First-principles data

1. Ge2TeSe (R3m), N on Se's site, in the growth that favours it most: r2SCAN+rVV10 with HSE06 band edges defect formation energy at the valence band maximum (q = 0) 2.13 eV, defect formation energy at the valence band maximum (q = -1) 2.14 eV
2. CaAu6Si2 (P4/mmm): r2SCAN interband ε2 at 3 eV 13, interband ε2 at 5 eV 5.6
3. film of NiSb(0001) [P6₃/mmc] on BaO₂(110) [I4/mmm], fit 3: r2SCAN+rVV10 shortest interatomic distance across the interface 1.75 Å, dipole-induced potential shift at the interface 3.14 eV
4. InCdTiCl₆ (P312): r2SCAN (remark: without LO-TO splitting) highest optical phonon frequency at Γ 302 cm⁻¹